Formula, Symmetry, System, Method, Surface energy per unit area [J/m²]
HgCd2SeS2(110) surface, "Cmc2_1, No. 36", -, r²SCAN+rVV10, 0.4
YSc2(100) surface, "C2/m, No. 12", "top layer Y, then Sc", r²SCAN, 1.2
YSi3(001) surface, "I4/mmm, No. 139", -, r²SCAN, 1.1
NpOs2(100) surface, "Fd-3m, No. 227", "top layer a half layer of Os, then Np", r²SCAN, 2.5
LiAlS2, P-4m2, (113) surface, r²SCAN, 0.7
GeSbSe3(0001) surface, "R-3, No. 148", -, r²SCAN+rVV10, 0.1
Sc2Ti2O7(021) surface, "C2/m, No. 12", -, r²SCAN, 1.1
SrPdAu4, P-6m2, (21-30) surface, r²SCAN, 1.0
Nb2Ni3Ga(10-12) surface, "P6_3/mmc, No. 194", -, r²SCAN, 2.4
PbI2, P63/mmc, (11-28) surface, r²SCAN+rVV10, 0.2
zirconium monosilicide(010) surface, "Pnma, No. 62", -, r²SCAN, 1.8
NiGa2(010) surface, "Pmm2, No. 25", NM calculation, r²SCAN, 1.5
Hf9N8Te8, R-3m, (0001) surface, r²SCAN, 0.5
MgPtIn(110) surface, "F-43m, No. 216", film 6.7 angstroms in thickness, r²SCAN, 1.0
Ti2VPd(101) surface, "P4/mmm, No. 123", "top layer a half layer of V, then Ti", r²SCAN, 2.2
HfSnS3Se(110) surface, "Imm2, No. 44", film 5.2 angstroms in thickness, r²SCAN, 0.4